Computed values

Lu2NbPO8 (P-42m)
functional: MACE-MPA-0+D3(BJ) (machine-learned potential)
volume of the unit cell: 133.0 Å³
number of atoms in the cell: 12

AgAlTe2 (P3m1)
functional: LAK
volume of the unit cell (Z = 1): 113.7 Å³

MgB12H12 (R-3)
functional: r2SCAN meta-GGA
volume of the unit cell (hexagonal axes, Z = 3): 714.0 Å³
volume per atom: 9.520 Å³

Ca4O3 (R-3m)
functional: r2SCAN meta-GGA
volume of the unit cell (hexagonal axes, Z = 3): 353.4 Å³

InAl3N3Sb (Pm)
functional: DFT (PBEsol)
volume of the unit cell: 126.8 Å³
number of formula units Z: 1

BaPd2 (P6/mmm)
functional: HSE06 hybrid DFT
volume of the unit cell (Z = 1): 78.73 Å³

TiAg (P-6m2)
functional: EAM (force field)
volume of the unit cell (Z = 1): 35.34 Å³

Sc2Al3BN6 (Cm)
functional: PET-OMat-S (machine-learned potential)
volume of the unit cell: 260.9 Å³
number of formula units Z: 2
volume per atom: 10.87 Å³

ScTeI (Pmmn)
functional: rVV10
volume of the unit cell (6 atoms): 204.1 Å³

CsAg2CuS2 (C2/m)
functional: r2SCAN+rVV10
volume of the unit cell: 339.4 Å³
number of formula units Z: 2
volume per atom: 28.28 Å³

AlCl3 (C2/m)
functional: revPBE
remark: it relaxed far from the starting structure
volume of the unit cell (Z = 4): 514.9 Å³
volume per atom: 32.18 Å³

BaCdThTe4 (Ama2)
functional: r2SCAN+rVV10
volume of the unit cell: 1049 Å³
number of formula units Z: 4